Task: estimate the HSE06 result for CrPd₈ (I4/mmm, tetragonal) (spin-restricted).
Answer: mean density of states in a window of roughly ±0.4 eV centred on EF 0.826 states/eV per atom

Task: estimate the optB86b-vdW+SOC result for HfTaFe₄ (P-3m1, trigonal).
Answer: mean density of states in a window of roughly ±0.4 eV centred on EF 1.166 states/eV per atom, maximum local spin moment 1.723 μB and maximum magnitude of the site-projected orbital moment 0.139 μB

Q: What does r²SCAN+SOC give for ordered YAs₀.₇₅Sb₀.₂₅ (Cmmm, orthorhombic)?
A: The mean density of states in a window of roughly ±0.4 eV centred on EF is 0.101 states/eV per atom.

Q: What does PBEsol give for LaSbS (Pmmn, orthorhombic) (using the LaAsS cell parameters) (remark: doubtful)?
A: The mean density of states in a window of roughly ±0.4 eV centred on EF is 0.102 states/eV per atom.

Task: estimate the r²SCAN result for Mg₂ScPd₉ (R-3m, rhombohedral) (under 16 GPa pressure).
Answer: mean density of states in a window of roughly ±0.4 eV centred on EF 0.560 states/eV per atom

Q: What does mBEEF give for ZrPtSe2Te2 (P-3m1)?
A: The mean density of states in a window of roughly ±0.4 eV centred on EF is 0.294 states/eV per atom.

Q: What does HSE06 give for a neutral B interstitial in PuOsB4 (Cmmm) (24-atom cell) (remark: not the ground state)?
A: The mean density of states in a window of roughly ±0.4 eV centred on EF is 0.166 states/eV per atom, the degree of spin polarisation around EF is 3.22 %, the total spin moment per cell is 19 μB and the maximum local spin moment is 4.399 μB.

Task: estimate the HSE06 result for Ta-site Bi (Bi_Ta) in TiTaW₆ (P4/mmm, tetragonal) (1-in-4 replacement).
Answer: mean density of states in a window of roughly ±0.4 eV centred on EF 0.476 states/eV per atom

Task: estimate the HSE06+D3(BJ) result for Hf-site Sc (Sc_Hf) in HfTe₂ (P6₃mc, hexagonal) (1-in-8 replacement).
Answer: mean density of states in a window of roughly ±0.4 eV centred on EF 0.154 states/eV per atom

Q: What does mBEEF give for Sr-site Ca (Ca_Sr) (4-fold site) in Sr₃Mg₂ (P4/mbm, tetragonal) (1-in-18 replacement)?
A: The mean density of states in a window of roughly ±0.4 eV centred on EF is 0.992 states/eV per atom.

Q: What does PBEsol give for Cu₂CdGeTe₄ (Ama2, orthorhombic)?
A: The mean density of states in a window of roughly ±0.4 eV centred on EF is 0.397 states/eV per atom and the ΔE vs. I-42m order is 51.80 meV atom⁻¹.

Q: What does PBEsol give for TiNbSi₄ (C2/m, monoclinic)?
A: The mean density of states in a window of roughly ±0.4 eV centred on EF is 0.422 states/eV per atom.

Q: What does rev-vdW-DF2 give for a neutral C self-interstitial (Cᵢ) in Ti₂NbCN₂ (I4/mmm, tetragonal) (30 atoms per supercell)?
A: The mean density of states in a window of roughly ±0.4 eV centred on EF is 0.357 states/eV per atom.

Task: estimate the LDA result for Ti₂MnCdC (I4/mmm, tetragonal) (using the Sc₂MnCdC cell parameters).
Answer: mean density of states in a window of roughly ±0.4 eV centred on EF 1.129 states/eV per atom and maximum local spin moment 2.149 μB

Task: estimate the HISS result for Hf₂TiSiGe (Pmc2₁, orthorhombic).
Answer: mean density of states in a window of roughly ±0.4 eV centred on EF 0.522 states/eV per atom and ΔH_mix relative to Hf₂TiSi₂ (P4/mbm) and Hf₂TiGe₂ (P4/mbm) 0.617 meV atom⁻¹

Task: estimate the PBEsol result for Cu-site Li (Li_Cu) (site 2 of 4) in PdCu₄ (P4₂/m, tetragonal) (1-in-32 replacement).
Answer: mean density of states in a window of roughly ±0.4 eV centred on EF 0.315 states/eV per atom

Task: estimate the r²SCAN result for Pd-site Ag (Ag_Pd) in MgPd₃Au₃ (P6₃/m, hexagonal) (1-in-12 replacement).
Answer: mean density of states in a window of roughly ±0.4 eV centred on EF 0.304 states/eV per atom

Task: estimate the HSE12s result for La substituting for Y in YZnIn2 (P4/mmm) (1 in 8).
Answer: mean density of states in a window of roughly ±0.4 eV centred on EF 0.319 states/eV per atom

Task: estimate the r²SCAN result for ordered NbSe₀.₇₅S₀.₂₅ (P-6m2, hexagonal).
Answer: mean density of states in a window of roughly ±0.4 eV centred on EF 0.568 states/eV per atom, largest normal-mode wavenumber at the simulation cell's Brillouin-zone center 370.6 cm-1 and ΔH_mix relative to NbS (P-6m2) and NbSe (P-6m2) -22.59 meV atom⁻¹

Q: What does PBEsol give for Sr₂AgAuPSb (Cm, monoclinic) (remark: doubtful)?
A: The mean density of states in a window of roughly ±0.4 eV centred on EF is 0.211 states/eV per atom.

Task: estimate the r²SCAN result for Ti-site Mn (Mn_Ti) in orthorhombic LaTiO₃ (Pnma, orthorhombic) (1-in-8 replacement) (remark: doubtful: the cells may be in different spin or electronic states, so their differences needn't come from the stated change).
Answer: mean density of states in a window of roughly ±0.4 eV centred on EF 0.237 states/eV per atom

Q: What does optPBE-vdW give for TaSi₂ (P3₂12, trigonal) (remark: doubtful: the result may have an error that comes from the set-up or the analysis)?
A: The mean density of states in a window of roughly ±0.4 eV centred on EF is 0.307 states/eV per atom.

Q: What does r²SCAN give for Au substituting for Zn in La4Ag3Zn (P4/mmm) (1 in 4)?
A: The mean density of states in a window of roughly ±0.4 eV centred on EF is 0.974 states/eV per atom.

Q: What does HSE06 give for a neutral vacancy on the Ta sublattice (V_Ta) (site 1 of 3) in TiTa₃Nb₂C₃ (P3m1, trigonal) (36 atoms per supercell)?
A: The mean density of states in a window of roughly ±0.4 eV centred on EF is 0.424 states/eV per atom.

Q: What does HISS give for Ni-site Pd (Pd_Ni) in Sc₃NiZn₂ (C2/m, monoclinic) (1-in-4 replacement)?
A: The mean density of states in a window of roughly ±0.4 eV centred on EF is 0.459 states/eV per atom.

Task: estimate the v2-sregTM result for Ti₂Ag (Cmcm, orthorhombic).
Answer: mean density of states in a window of roughly ±0.4 eV centred on EF 1.237 states/eV per atom, degree of spin polarisation around EF 2.78 % and maximum local spin moment 0.462 μB

Task: estimate the HSEsol result for Ti₂V₄Pd₃ (Fmm2, orthorhombic).
Answer: mean density of states in a window of roughly ±0.4 eV centred on EF 0.885 states/eV per atom

Q: What does LDA give for VPt₂S₂Se₄ (P-3m1, trigonal) (ferromagnetic)?
A: The mean density of states in a window of roughly ±0.4 eV centred on EF is 0.432 states/eV per atom, the degree of spin polarisation around EF is 64.89 % and the maximum local spin moment is 1.404 μB.

Q: What does r²SCAN+SOC give for Ga₄Al₂N₄SbP (Cm, monoclinic) ((100) plane strained biaxially by -1.5%)?
A: The mean density of states in a window of roughly ±0.4 eV centred on EF is 0.064 states/eV per atom, the strain energy per atom is 6.550 meV atom⁻¹ and the mean in-plane stress (negative in compression) is -4.948 GPa.

Q: What does LDA give for neutral Sc on the Zr site (Sc_Zr) in Sc₄ZrCu (P4/mmm, tetragonal) (24 atoms per supercell)?
A: The mean density of states in a window of roughly ±0.4 eV centred on EF is 1.433 states/eV per atom.

Task: estimate the mTASK result for a neutral Zr self-interstitial (Zrᵢ) in LaY₁₄Zr (P4/mmm, tetragonal) (32 atoms per supercell).
Answer: mean density of states in a window of roughly ±0.4 eV centred on EF 1.216 states/eV per atom

Task: estimate the PBEsol result for La2SbSe (C2/m).
Answer: mean density of states in a window of roughly ±0.4 eV centred on EF 0.457 states/eV per atom